First-principles data

Cr1 Ru5 Si4 (P4/mmm, #123) was studied in r²SCAN, where its maximum ρλ over the transport axes equals 36.8 ×10⁻¹⁶ Ω m².
C1 N1 P2 Zr4 (P-3m1, #164) was studied in r²SCAN, where its maximum ρλ over the transport axes equals 37.7 ×10⁻¹⁶ Ω m².
Mg1 S4 Sc1 Ti1 (Imma, #74) was studied in r²SCAN, where its maximum ρλ over the transport axes equals 206 ×10⁻¹⁶ Ω m² and its current spin polarisation P equals 100 %.
Within r²SCAN, Au1 Pd9 Sn2 (P4/mmm, #123) is found to have a maximum ρλ over the transport axes of 13.9 ×10⁻¹⁶ Ω m².
Al5 La12 Sn1 (Immm, #71) was studied in r²SCAN, where its maximum ρλ over the transport axes equals 58.6 ×10⁻¹⁶ Ω m² and its current spin polarisation P equals 13 %.
In2 Mg8 Pd1 (I4/mmm, #139) was studied in r²SCAN, where its maximum ρλ over the transport axes equals 24.2 ×10⁻¹⁶ Ω m².
O6 Ru1 Sb2 (P4$_2$/mnm, #136) was studied in r²SCAN, where its maximum ρλ over the transport axes equals 81.5 ×10⁻¹⁶ Ω m² and its current spin polarisation P equals 50 %.
Within r²SCAN, As3 Fe1 Mn3 Rh2 (Amm2, #38) is found to have a maximum ρλ over the transport axes of 34.7 ×10⁻¹⁶ Ω m² and a current spin polarisation P of 21 %.
Within r²SCAN, Mg5 Pd4 Sn1 (P4/mmm, #123) is found to have a maximum ρλ over the transport axes of 17.0 ×10⁻¹⁶ Ω m².
Cr1 Ru2 (C2/m, #12) was studied in r²SCAN, where its maximum ρλ over the transport axes equals 16.6 ×10⁻¹⁶ Ω m².
Within r²SCAN, Cu1 Pd3 Sr2 (P6$_3$/mmc, #194) is found to have a maximum ρλ over the transport axes of 28.6 ×10⁻¹⁶ Ω m².
Within r²SCAN, C3 Ge3 Mo4 V2 (C2/c, #15) is found to have a maximum ρλ over the transport axes of 18.1 ×10⁻¹⁶ Ω m².
N4 Nb1 Y2 Zr1 (P2/m, #10) was studied in r²SCAN, where its maximum ρλ over the transport axes equals 14.5 ×10⁻¹⁶ Ω m².
Within r²SCAN, Ru1 Y3 Zn1 (Fmmm, #69) is found to have a maximum ρλ over the transport axes of 23.2 ×10⁻¹⁶ Ω m².
Co1 Sc1 Si2 (Pnma, #62) was studied in r²SCAN, where its maximum ρλ over the transport axes equals 116 ×10⁻¹⁶ Ω m².
Within r²SCAN, Al5 Ga1 V6 (Immm, #71) is found to have a maximum ρλ over the transport axes of 34.2 ×10⁻¹⁶ Ω m².
Within r²SCAN, Pt1 Y6 Zn5 (Cmmm, #65) is found to have a maximum ρλ over the transport axes of 21.7 ×10⁻¹⁶ Ω m².
ordered Zr$_{0.25}$Ti$_{0.75}$Sb$_{0.5}$P$_{0.5}$ (P3m1, #156) was studied in r²SCAN, where its maximum ρλ over the transport axes equals 50.7 ×10⁻¹⁶ Ω m².
Within r²SCAN, Cu1 Rh1 Sc1 Zn1 (I-4m2, #119) is found to have a maximum ρλ over the transport axes of 24.0 ×10⁻¹⁶ Ω m².
Within r²SCAN, Ga1 Nb2 Rh9 (P4/mmm, #123) is found to have a maximum ρλ over the transport axes of 13.3 ×10⁻¹⁶ Ω m².
Ag1 Pt2 Y1 (P4/mmm, #123) was studied in r²SCAN, where its maximum ρλ over the transport axes equals 33.7 ×10⁻¹⁶ Ω m².
Within r²SCAN, Ga2 Pt3 Sb1 (Cmcm, #63) is found to have a maximum ρλ over the transport axes of 15.5 ×10⁻¹⁶ Ω m².
Pd5CuBi2 (Pmma) was studied in r²SCAN, where its maximum ρλ over the transport axes equals 22.4 ×10⁻¹⁶ Ω m².
Cu2 Ga1 Ni9 (P4/mmm, #123) was studied in r²SCAN, where its maximum ρλ over the transport axes equals 9.76 ×10⁻¹⁶ Ω m² and its current spin polarisation P equals 48 %.